Simulation summary

HgMgTe₄Zn₂ [P4̄m2, #115] by r²SCAN → unit cell volume (8 atoms) 252.0 Å³
AgCuInPt [Pmmm, #47] by WC → unit cell volume 63.35 Å³, number of formula units Z 1
Hf₃NbO₈ [I4̄2m, #121] by GGA-PBE → unit-cell volume 268.1 Å³, number of atoms in the cell 24
PdPt₃ [Pm3̄m, #221] by GGA-PBEsol → cell volume 59.36 Å³, number of formula units Z 1, volume per atom 14.84 Å³
RbKLaYO4 [P2/m] by GGA-PBEsol → cell volume V (8 atoms) 139.7 Å³
BiInNb₆ [Pm3̄, #200] by vdW-DF3-opt1 → cell volume V 148.9 Å³, number of atoms in the cell 8
Ag₃Ba₂Sn₅ [P4̄m2, #115] by r²SCAN → volume of the conventional unit cell 288.6 Å³, number of formula units Z 1
PSnSr [P4/nmm, #129] by r²SCAN → unit cell volume (6 atoms) 172.4 Å³, volume per atom 28.73 Å³
Hf3ZrO8 [P-4m2] by GGA-PBEsol → cell volume (12 atoms) 130.4 Å³, volume per atom 10.87 Å³
alpha-BiO₅PbV by r²SCAN → unit cell volume 255.0 Å³, number of formula units Z 2
Nb3Te4 [P63/m] by GGA-PBE → unit-cell volume 370.8 Å³, number of formula units Z 2
In₄Pd₃Pt [Im3̄m, #229] by GGA-PBEsol → conventional cell volume (16 atoms) 275.0 Å³
Zr10AgAu [C2/m] by GGA-PBEsol → volume of the unit cell (24 atoms) 503.9 Å³
B₂CaO₄ [C2/c, #15] by r²SCAN → cell volume (Z = 4) 307.2 Å³
SiSn [P6₃mc, #186] by GGA-PBEsol → volume of the unit cell 107.6 Å³, number of formula units Z 2
HfZrTiGeO8 [P222] by PBEsol+U → cell volume V 123.8 Å³, number of atoms in the cell 12
TaGe2 [Pnma] by r2SCAN+rVV10 → unit cell volume (Z = 4) 200.3 Å³
Li2La2O2TeSe [P4mm] by r²SCAN → cell volume V 162.9 Å³, number of atoms in the cell 8
BiSb₃ [R3m, #160] by r²SCAN → unit cell volume (hexagonal axes, 12 atoms) 395.4 Å³, volume per atom 32.95 Å³
PdY [Cmcm, #63] by HSE03 → unit-cell volume 179.9 Å³, number of formula units Z 4, volume per atom 22.49 Å³
Ag₅CsTe₃ [P4₂/mnm, #136] by rVV10 → unit cell volume (36 atoms) 1020 Å³
Li4NaAg3S4 [P-43m] by GGA-PBE → unit cell volume (Z = 1) 221.5 Å³
Ta2Se5 [Cmmm] by r²SCAN → cell volume 397.5 Å³, number of atoms in the cell 14
La₆Sb₅Sn [C2/m, #12] by r2SCAN+rVV10 → unit cell volume (24 atoms) 836.2 Å³
CaGaSi [P6̄m2, #187] by r²SCAN → conventional cell volume (Z = 1) 64.20 Å³
Hg₄PbS₃Se₂ [Imm2, #44] by GGA-PBEsol → cell volume 568.1 Å³, number of formula units Z 2
Ge₅Sb₈Si [Pm, #6] by GGA-PBEsol → unit cell volume (14 atoms) 453.0 Å³, volume per atom 32.36 Å³
BiFeO₃ [P2₁3, #198] by r2SCAN+U → cell volume V 265.4 Å³, number of formula units Z 4, volume per atom 13.27 Å³
AlW [Cmcm, #63] by LDA → volume of the conventional unit cell (8 atoms) 118.4 Å³
AgO₂Sc [P4/mmm, #123] by LDA → cell volume 52.46 Å³, number of atoms in the cell 4
AgNiTe [P4/nmm, #129] by GGA-PBEsol → unit cell volume 107.6 Å³, number of atoms in the cell 6
NaTl2CrBr6 [P21/c] by r2SCAN+U+rVV10 → unit cell volume 581.8 Å³, number of atoms in the cell 20